the Bethe-Salpeter equation (on r2SCAN's bands) run on CsIBr2 [P63/mmc] finished: E_b^BSE (lowest singlet exciton) = 1.250 eV, singlet–triplet exchange splitting of the lowest exciton = 463.1 meV, oscillator strength of the first bright exciton along its strongest polarization direction = 35.6 per nm³, total oscillator strength of the first bright excitonic transition = 11.88 per nm³, offset above S_1 of the lowest singlet exciton that is not optically dark = 717 meV, energy of the first bright exciton relative to the lowest singlet exciton = 780 meV
the Bethe-Salpeter equation (on r2SCAN's bands) run on hafnium(IV) silicate (HfSiO4) [I4_1/amd] finished: E_b^BSE (lowest singlet exciton) = 1.204 eV, singlet–triplet exchange splitting of the lowest exciton = 125.9 meV, offset above S_1 of the lowest singlet exciton that is not optically dark = 0.000 meV